Simulation summary

We ran r²SCAN+D3(BJ) on monoclinic NbSbSe₄ (C2/m, No. 12) and found that its unit cell volume is 618.3 Å³ and its number of formula units Z is 4.
When monoclinic Al₄AsP₂Sb (Cm, No. 8) is calculated with DFT (PBE), the unit-cell volume is 378.4 Å³ and the number of formula units Z is 2.
We ran r2SCAN meta-GGA on tetragonal Ac₃N₅S₂Ta₂ (I4/mmm, No. 139) and found that its unit cell volume is 412.1 Å³ and its number of formula units Z is 2.
When wurtzite InP is calculated with DFT (PBEsol), the unit cell volume (4 atoms) is 101.6 Å³ and the volume per atom is 25.39 Å³.
When cubic Al₄P₃Sb (P4̄3m, No. 215) is calculated with DFT (PBE), the unit cell volume is 183.6 Å³, the number of formula units Z is 1 and the volume per atom is 22.95 Å³.
When monoclinic InMg₃₂Rh₃₁Si₃₂ (Cm, No. 8) is calculated with r2SCAN meta-GGA, the unit cell volume (192 atoms) is 2964 Å³.
When orthorhombic CoPV (Pnma, No. 62) is calculated with r2SCAN meta-GGA, the volume of the unit cell is 136.6 Å³, the number of formula units Z is 4 and the volume per atom is 11.38 Å³.
We ran DFT-LDA on trigonal H₆InKRu (P312, No. 149) and found that its volume of the unit cell (9 atoms) is 110.7 Å³ and its volume per atom is 12.30 Å³.
We ran r2SCAN meta-GGA on orthorhombic Pt₆Y₃Zr₇ (Amm2, No. 38) and found that its volume of the unit cell (Z = 2) is 668.5 Å³.
We ran DFT (PBEsol) on trigonal AlInN₄Sc₂ (P3m1, No. 156) and found that its volume of the unit cell is 108.3 Å³ and its number of atoms in the cell is 8.
We ran HSEsol on orthorhombic Cd₂F₉H₆N₃Zn₄ (Pmn2₁, No. 31) and found that its volume of the conventional unit cell is 579.4 Å³ and its number of atoms in the cell is 48.
When tetragonal MoNTa (P4/nmm, No. 129) is calculated with DFT (PBEsol), the cell volume (Z = 2) is 72.84 Å³.